DFT results

When CaOsIrSi2 (calcium osmium iridium silicide) (I-4m2) is calculated with DFT (r2SCAN), the net magnetic moment is 0.00 μB per formula unit.
When Pr2MgGe2 (praseodymium magnesium germanide) (P4/mbm) is calculated with DFT (r2SCAN) (remark: 4f moments left out), the net magnetic moment is 0.00 μB per formula unit.
We ran DFT (PBEsol) on Sr2Pt2Al intermetallic (Immm) and found that its net magnetic moment is 0.00 μB per formula unit.
When Ba6ZnIn3 intermetallic (P21/m) is calculated with DFT (r2SCAN), the net magnetic moment is 0.56 μB per formula unit.
When SmY2Ta3O12 (samarium yttrium tantalum oxide) (C2/c) is calculated with DFT (r2SCAN) (remark: 4f moments left out), the net magnetic moment is 0.00 μB per formula unit.
We ran DFT (r2SCAN) on LaFeGe3 (lanthanum iron germanide) (I4mm) and found that its net magnetic moment is 1.16 μB per formula unit.
We ran DFT (r2SCAN) on BaLaNbO5 (barium lanthanum niobium oxide) (Pna21) and found that its net magnetic moment is 0.00 μB per formula unit.
We ran rev-vdW-DF2 on TaCl3 (tantalum trichloride) (C2/m) and found that its net magnetic moment is 0.00 μB per formula unit.
We ran DFT (r2SCAN) on Ti5In intermetallic (Cmmm) and found that its net magnetic moment is 0.00 μB per formula unit.
When Ba2IrZnO6 (barium iridium zinc oxide) (Fm-3m) is calculated with SCAN+rVV10 (remark: not the ground state), the net magnetic moment is 3.0 μB per formula unit.
When La2CoGeO6 (R-3) is calculated with r2SCAN+U, the net magnetic moment is 0.00 μB per formula unit.
We ran r2SCAN+U on brownmillerite Sr2MnGaO5 and found that its net magnetic moment is 0.00 μB per formula unit.
We ran r2SCAN+rVV10 on CsKI3 (cesium potassium iodide) (I4/mmm) and found that its net magnetic moment is 0.00 μB per formula unit.
When FeB (Pnma) is calculated with OFR2, the net magnetic moment is 1.16 μB per formula unit.
When Ta3Ru intermetallic (Pm-3n) is calculated with DFT (r2SCAN), the net magnetic moment is 0.00 μB per formula unit.
We ran DFT (r2SCAN) on Ti5O2 (titanium oxide) (C2/m) and found that its net magnetic moment is 0.00 μB per formula unit.
We ran DFT (r2SCAN) on Ti2TaN (R-3m) and found that its net magnetic moment is 0.00 μB per formula unit.
When FePtSb4 (iron platinum antimonide) (P21/c) is calculated with DFT (r2SCAN), the net magnetic moment is 0.00 μB per formula unit.
We ran DFT (PBEsol) on Ag5Pb2O6 (silver lead oxide) (C2/m) and found that its net magnetic moment is 0.00 μB per formula unit.
When NiIn3 intermetallic (Cmcm) is calculated with DFT (r2SCAN), the net magnetic moment is 0.00 μB per formula unit.
When BaAu2SiS4 (I-42m) is calculated with hybrid DFT (HSE06), the net magnetic moment is 0.00 μB per formula unit.
We ran DFT (r2SCAN) on BaCuScS3 (barium copper scandium sulfide) (Cmcm) and found that its net magnetic moment is 0.00 μB per formula unit.
When Ba2MgP2 (Pnma) is calculated with DFT (r2SCAN), the net magnetic moment is 0.00 μB per formula unit.
We ran DFT (r2SCAN) on Ca4Bi2Se (calcium bismuth selenide) (Fd-3m) and found that its net magnetic moment is 0.00 μB per formula unit.